formula; space group; system; functional; remark; result
orthorhombic Sr2CeO4 (distrontium cerate); Pbca; -; r2SCAN meta-GGA; -; "shear modulus 39 GPa; Young's modulus 104 GPa"
rhombohedral Al4C6Hf3; R-3m; -; Eliashberg theory (on r2SCAN's linear response, with PBEsol's spin-orbit correction); -; "Sommerfeld coefficient γ in r2SCAN, with any correction for spin-orbit coupling 5.59 mJ/(mol K²); superconducting temperature by anisotropic Eliashberg theory in r2SCAN, with any correction for spin-orbit coupling 0.0 K; electron-phonon coupling λ 0.22; superconducting temperature by isotropic Eliashberg theory in r2SCAN, with any correction for spin-orbit coupling 0.0 K; product of λ and the phonons' mean square energy in r2SCAN, with any correction for spin-orbit coupling 662 meV²; logarithmic mean energy of the phonons that couple 37.8 meV"
V2Rh3Pt4; C2/m; -; r2SCAN meta-GGA; -; "sizes of spin moments (with spin-orbit coupling, V) 0.60 μB; sizes of spin moments (with spin-orbit coupling, Rh) 0.17 μB; net spin moment (with spin-orbit coupling) 0.71 μB per formula unit"
cubic GaPtSi; F-43m; -; DFT (PBEsol); -; "density of states within about 0.2 eV of the Fermi level 0.339 states/eV per atom; mean Fermi velocity 9.213 10⁵ m/s; shear modulus (Hill average) 23.71 GPa; Young's modulus (Hill average) 67.51 GPa; elastic constant C11 170.7 GPa; elastic constant C12 136.0 GPa"
a-Ga–In–Sn–O (13.9 at.% Ga, 12.1 at.% In, 11.7 at.% Sn and 62.3 at.% O); -; -; r2SCAN+rVV10; a learned potential made the glass; density 6.23 g/cm³
YH2 (110) [Fm-3m]/TiO2 (110) [P42/mnm]; -; -; r2SCAN+rVV10; -; "shortest distance across 2.24 Å; interface dipole -3.29 eV"
rhombohedral Al3As5Ba3; R-3c; arsenic vacancy defect, 18e (0.63, 0, 0.25); r2SCAN+rVV10 with HSE06 band edges; further charges may be stable; "transition level above valence band (0/-1) 1.55 eV; transition level below conduction band (0/-1) 0.40 eV"
SrCuSi; P-6m2; -; r2SCAN meta-GGA; -; "colour CIELAB (L*) 86; colour CIELAB (a*) -4; colour CIELAB (b*) 8; colour CIELAB (C*) 10"